Simulation summary

compound & symmetry & method & remark & result \\
\hline
ScMg$_6$LiO$_8$ & P4/mmm & r2SCAN shifted to the HSE06 gap & - & real part of the refractive index at 589 nm with the electric field perpendicular to c 1.76; index of refraction for c-polarized light (589 nm) 1.75 \\
Cu$_3$Pt$_4$Ni$_2$ & C2/m & r2SCAN meta-GGA & metallic, and in good metals electrons carry most of the heat & Pugh's ratio B/G 2.90; longitudinal wave velocity 4.50 km/s; shear sound velocity 2.19 km/s; average elastic wave velocity v$_m$ 2.46 km/s; Debye characteristic temperature 310 K; minimum phonon thermal conductivity 0.89 W m-1 K-1 \\